DFT results

[DFT (r2SCAN)] tetragonal Fe₂MnAl [P4/mmm, #123]: plasma energy ħω_p = 3.80 eV, rms electron group velocity at EF = 3.41 ×10⁵ m/s, resistivity–mean free path product (ρλ) = 14.2 ×10⁻¹⁶ Ω m², minimum plasma frequency = 3.39 eV, largest intraband plasma frequency = 4.00 eV, ρ0λ along the best axis = 13.8 ×10⁻¹⁶ Ω m²
[HSE06+SOC] orthorhombic Sb₃AsS₆ [Pmc2₁, #26], n-type conduction: maximum PF/τ at 300 K = 4.8 ×10¹⁰ W/(m K² s), maximum PF/τ at 600 K = 12 ×10¹⁰ W/(m K² s), maximum PF/τ at 900 K = 19 ×10¹⁰ W/(m K² s)
[hybrid DFT (HSE06)] trigonal AgNi₂Te₃ [P3̄m1, #164]: calculated Eg (with SOC) = 0.00 eV
[DFT (r2SCAN)] MoAlB MAB phase: room-temperature resistivity = 22 μΩ·cm; vs experiment: resistivity 34.4 μΩ cm (ceramic, hot-pressed, up to 96.7% dense)
[DFT (r2SCAN)] orthorhombic Ta₆W₅Ga [Immm, #71]: CIE 1976 lightness = 79, a* = 1, b* = 4, C* (CIELAB color) = 5
[r2SCAN+rVV10] Si₂N₂O (010) [Cmc2₁] grown on CaO₂ (001) [I4/mmm]: W_sep = 1.82 J/m^2, smallest cross-interface atomic separation = 1.62 angstrom, dipole-induced potential shift at the interface = 0.84 eV
[hybrid DFT (HSE06)] tetragonal Rb₂BaU₂S₇ [I4/mmm, #139]: calculated bandgap = 2.0 eV
[r2SCAN+U] monoclinic Tl₂Co(SO₄)₂·6H₂O [P2₁/c, #14]: absolute local spin moment on Co including SOC = 2.64 μ_B, total spin moment (SOC included) = 3.00 μB per formula unit
[DFT (r2SCAN)] tetragonal ReGa₃ [P4₂/mnm, #136]: EFG tensor eigenvalue Vzz for Re = -13.1 ×10²¹ V/m², EFG asymmetry (Re) = 0.31, magnitude of the Re quadrupole coupling constant = 615 MHz, max. NQR freq. (Re) = 181 MHz
[PET-OMat-S (machine-learned potential)] cubic Be₄Se₃O [P4̄3m, #215], -1% axial strain in the [110] direction: atomic volume = 14 Å^3/atom
[r2SCAN+U] rhombohedral La₂CoCrO₆ [R3̄, #148]: Pugh's ratio B/G = 1.96, speed of sound (longitudinal) = 6.71 km/s, shear sound velocity = 3.70 km/s, Debye velocity = 4.12 km/s, θD = 545 K, minimum lattice thermal conductivity κ_min = 1.5 W/(m·K)
[r2SCAN+SOC] trigonal barium metavanadate (BaV₂O₆) [P3̄1m, #162], n-type conduction: absolute Seebeck coefficient S(T = 900 K) at doping level N = 1e+18 cm⁻³ = -780 uV/K, absolute Seebeck coefficient S(T = 900 K) at doping level N = 1e+19 cm⁻³ = -582 uV/K, absolute Seebeck coefficient S(T = 900 K) at doping level N = 1e+20 cm⁻³ = -383 uV/K, absolute Seebeck coefficient S(T = 900 K) at doping level N = 1e+21 cm⁻³ = -185 uV/K
[r2SCAN+rVV10] trigonal KAgTcCl₆ [P3̄1c, #163]: effective mass of electrons = 9.80 m₀
[DFT (r2SCAN)] trigonal Ag₇Au₃Al [P3m1, #156]: formation energy = 0.0 eV atom⁻¹
[DFT (r2SCAN)] Cs2Pt [P63/mmc]: net magnetic moment μ = 0.0 μB per atom
[DFT (PBEsol)] monoclinic ordered In₀.₅Al₀.₅S₀.₅Te₀.₅ [Pm, #6], (001) plane strained biaxially by +1%, remaining dimensions unchanged (remark: without LO-TO splitting): top zone-centre optical mode = 413 cm⁻¹
[r2SCAN+rVV10] tetragonal AgGa₂Te₄ [P4̄2m, #111]: volume-normalised absorption cross-section of a small spherical particle in water over 400–700 nm = 6.0 μm²/μm³, volume-normalised absorption cross-section of a small spherical particle in water over 700–1350 nm = 10 μm²/μm³
[DFT (r2SCAN)] RhH [Fm-3m]: volume-normalised absorption cross-section of a small spherical particle in water over 400–700 nm = 20 μm²/μm³, volume-normalised absorption cross-section of a small spherical particle in water over 700–1350 nm = 4.1 μm²/μm³
[DFT (r2SCAN)] MgIr3 [Imm2]: imaginary dielectric function ε2 (interband only) at 0.5 eV = 52, imaginary dielectric function ε2 (interband only) at 0.75 eV = 49, imaginary dielectric function ε2 (interband only) at 1 eV = 44, imaginary dielectric function ε2 (interband only) at 1.25 eV = 43, imaginary dielectric function ε2 (interband only) at 1.5 eV = 46, imaginary dielectric function ε2 (interband only) at 2 eV = 29
[r2SCAN+rVV10] hexagonal GdBr₂F [P6₃/mmc, #194]: mean atoms-in-molecules (AIM) charge on Gd = 2.15 e, mean atoms-in-molecules (AIM) charge on Br = -0.66 e, mean atoms-in-molecules (AIM) charge on F = -0.82 e
[r2SCAN and r2SCAN+rVV10] tetragonal Hg₂SnSe₄ [I4̄, #82]: static dielectric constant ε0 = 17
[DFT (r2SCAN)] trigonal Al₆P₂As₃Sb [P3m1, #156]: directionally averaged hole effective mass (harmonic mean) = 0.296 m₀
[r2SCAN+U] rhombohedral TiNb₃O₆ [R3̄, #148]: rms displacement of Ti along c at 298 K = 0.060 angstrom, rms thermal displacement of Ti atoms normal to the c axis at 298 K = 0.061 angstrom, rms displacement of Nb along c at 298 K = 0.051 angstrom, rms thermal displacement of Nb atoms normal to the c axis at 298 K = 0.054 angstrom, rms displacement of O along c at 298 K = 0.074 angstrom, rms thermal displacement of O atoms normal to the c axis at 298 K = 0.072 angstrom
[DFT (r2SCAN)] rhombohedral Ca₂Rh₂Zn₁₅ [R3̄m, #166]: EFG tensor eigenvalue Vzz for Ca = -0.86 ×10²¹ V/m², EFG asymmetry (Ca) = 0.00, magnitude of the Ca quadrupole coupling constant = 0.853 MHz, max. NQR freq. (Ca) = 0.183 MHz